DFT results

K2NiPdF6 (P4/mmm, no. 123), element: Pd; r2SCAN+U+V (U and V by linear response); largest moment of an atom by r2SCAN+U+V 1.75 μB